Calculated properties

MoNi₃Cu₄ (P4̄m2, no. 115) was studied in DFT (LDA), where its cell volume V (Z = 1) equals 88.89 Å³.
hexagonal YSi₂ was studied in DFT (PBEsol), where its unit cell volume (3 atoms) equals 55.74 Å³.
Within DFT (r2SCAN), GdMo₁₆O₄₄ (R3̄, no. 148) is found to have a cell volume (hexagonal axes) of 2804 Å³ and a number of atoms in the cell of 183.
Ca₂Rh (Fm3̄m, no. 225) was studied in DFT (LDA), where its unit cell volume (Z = 4) equals 304.0 Å³.
Zr₂CN (Fd3̄m, no. 227) was studied in DFT (PBEsol), where its unit cell volume (Z = 16) equals 785.9 Å³ and its volume per atom equals 12.28 Å³.
HgTe (P3̄m1, no. 164) was studied in r²SCAN+rVV10, where its cell volume V (4 atoms) equals 135.4 Å³ and its volume per atom equals 33.86 Å³.
ZrRhSb (P6₃mc, no. 186) was studied in DFT (r2SCAN), where its volume of the conventional unit cell equals 119.5 Å³, its number of atoms in the cell equals 6 and its volume per atom equals 19.92 Å³.
LaYIrO₅ (C2/m, no. 12) was studied in DFT (r2SCAN), where its cell volume V equals 461.8 Å³ and its number of atoms in the cell equals 32.